DFT results

r²SCAN predicts that LaNiGa (C2/m, #12) has a C46 of 3.8 GPa.
r²SCAN+rVV10 gives LiNb2B6 (P6/mmm) a G-modulus of 229 GPa and an elastic modulus (E) of 524 GPa.